Computed values

Within r2SCAN+rVV10, BiSc$_{3}$Se$_{4}$Te$_{2}$ (Cm) (remark: doubtful) is found to have a hole eff. mass (directional harmonic avg.) of 0.611 m0.
Interstitial N in amorphous Sc2O3 (mean over sites) was studied in HSE06 hybrid DFT (remark: this method failed its lab check; a learned potential made the glass), where its (−3/+1) transition level above the valence band equals 2.79 eV and its (−3/+1) transition level below the conduction band equals 2.67 eV.